First-principles data

r2SCAN meta-GGA run on CaSr4Si3 (space group I4/mcm, no. 140) finished: Sr-site Vzz = 4.51 ×10²¹ V/m², ηQ(Sr) = 0.22, magnitude of the Sr quadrupole coupling constant = 33.2 MHz, position of the highest-frequency peak in the strontium NQR spectrum = 5.52 MHz, Ca-site Vzz = 4.91 ×10²¹ V/m², ηQ(Ca) = 0.00